Computed values

| crystal | symmetry | system | theory | remark | result |
|---|---|---|---|---|---|
| MnCo2Ga3 | P4/mmm | at a pressure of 4 GPa | PBEsol+DMFT | - | largest lasting moment of a d shell in the paramagnet 2.237 μB; largest instantaneous moment of a d shell 2.766 μB |
| fluorite calcium difluoride | - | negative charge carriers (e⁻) | r²SCAN + spin-orbit coupling | - | highest power factor over relaxation time (300 K) 3.1 ×10¹⁰ W/(m K² s); highest power factor over relaxation time (600 K) 8.7 ×10¹⁰ W/(m K² s); highest power factor over relaxation time (900 K) 16 ×10¹⁰ W/(m K² s) |
| Pd7O8 | Pm-3 | - | r2SCAN | - | magnetisation 0.21 T; spin polarisation at Fermi level -1 % |
| TaNbW6 | P4/mmm | - | r2SCAN | - | lattice constant a 4.517 Å; lattice constant c 6.391 Å; density 17.53 g/cm³; mean distance to the nearest neighbour 2.766 Å |
| Sc2AuIn | P4/mmm | - | PBEsol | doubtful | shear modulus (Hill average) 30.41 GPa; Poisson's ratio (Hill average) 0.347; longitudinal speed of sound in a polycrystal 3.987 km/s; transverse speed of sound in a polycrystal 1.927 km/s; elastic Debye temperature 236.2 K |
| corundum-type Mg4Nb2O9 (0001)/rhombohedral Ga2O3 (0001) | - | - | r²SCAN+rVV10 | - | work of separation 2.96 J/m²; shortest distance across 2.06 Å; interface dipole -2.86 eV |
| Ba5OSe4 | I4 | - | r2SCAN | signs depend on the cell's orientation | second-harmonic coefficient (d33) 7.29 pm/V; second-harmonic coefficient (d31) -0.42 pm/V |
| SrRh5P2 | Immm | - | r2SCAN | - | share of the positive part of the expansion at 300 K that modes with a negative Grüneisen parameter cancel, by r2SCAN 0.00 %; mean linear thermal expansion at 300 K in the full quasi-harmonic approximation by r2SCAN 12.0 10⁻⁶/K; thermal stress on silicon for each kelvin (from the expansion by r2SCAN) 2.13 MPa/K |